First-principles data

- Rb2BaOs2O7 (I4/mmm): DFT (r2SCAN) ab-plane effective electron mass 0.60 m₀
- CdCrPa2O8 (I-4): DFT (r2SCAN) on-site magnetic moment m_Cr 1.53 Bohr magnetons
- Sn4Se3S (Pm): r2SCAN+rVV10 and r2SCAN (remark: signs depend on the cell's orientation) piezoelectric tensor component e31 -0.06 C/m², piezoelectric tensor component e32 -0.03 C/m², piezoelectric tensor component e33 0.34 C/m², piezoelectric tensor component e35 0.02 C/m²
- Mg3ZrAg4 (P4/mmm): DFT (r2SCAN) volume-normalized absorption cross section of a small nanosphere in water (400–700 nm) 21 μm²/μm³, volume-normalized absorption cross section of a small nanosphere in water (700–1350 nm) 4.0 μm²/μm³
- Ca2PtSe (R-3m): PET-OMat-S+D3(BJ) (machine-learned potential) elastic stiffness constant C44 41.54 GPa, Poisson's ratio ν_H in the Hill approximation 0.265, aggregate compressional wave velocity V_P 3.912 km/s, transverse sound velocity v_t of the polycrystalline aggregate 2.214 km/s, Debye temperature (elastic) 251.8 K
- HgZn6S7 (R3m): Stillinger-Weber (force field) K_0 77 GPa
- Mg6SeS5 (C2/m), absolute temperature 600 K: DFT (r2SCAN) median MFP of heat-carrying phonons 20 nm, median phonon group velocity (heat-carrying modes) 3.9 km/s, median relaxation time of heat-carrying phonons 4.4 ps
- Mg3ZrCo8 (P3m1): DFT (r2SCAN) 4d orbital population per Zr atom (occupied states) 3.4, band center ε_4d − E_F of occupied Zr states -2.55 eV, 3d orbital population per Co atom (occupied states) 7.8, band center ε_3d − E_F of occupied Co states -2.70 eV
- In4NP3 (R3m): GFN1-xTB (tight binding) lowest Γ-point phonon frequency excluding acoustic modes (imaginary reported as negative) 35.56 cm-1
- YC3O6H3 (R3m): DFT (r2SCAN) E_f -1.57 eV atom⁻¹
- Y6Pd13Ga4 (Im-3m): DFT (r2SCAN) K_0 125 GPa
- Zn(0001) covered by PdSi(111): r2SCAN+rVV10 separation work 1.82 J/m2, minimum distance across the interface d_min 2.52 Å, ΔΦ (PdSi relative to Zn) 0.35 eV
- K2UZrO6 (Fm-3m): hybrid DFT (HSE06) computed minimum vertical gap between the valence and conduction bands 3.87 eV, computed E_gap with SO coupling 3.57 eV, computed minimum direct band gap with spin-orbit coupling 3.64 eV
- ScGe2TaO8 (I-4m2): DFT (r2SCAN) Fröhlich coupling constant α for electrons 3.08, binding energy of the electron polaron 237 meV, electron polaron effective mass 3.4 m₀, Fröhlich polaron coupling constant for holes 4.43, hole-polaron binding energy E_b 347 meV, average LO phonon energy 74 meV
- orthorhombic ruthenium ditelluride, p-type conduction: HSE06+SOC S (300 K, doping 1e+18 cm⁻³) 419 μV K⁻¹, S (300 K, doping 1e+19 cm⁻³) 227 μV K⁻¹, S (300 K, doping 1e+20 cm⁻³) 78 μV K⁻¹, S (300 K, doping 1e+21 cm⁻³) 26 μV K⁻¹
- C2AS (Ca2Al2SiO7) (P21): DFT (r2SCAN) energy above the ground-state hull 0.0 meV/atom, cohesive energy 6.31 eV atom⁻¹, mass per unit volume 3.06 g/cm³ [measured: Ca2Al2SiO7 (gehlenite, P-421m): density = 3.04 g/cm³ (specific gravity)]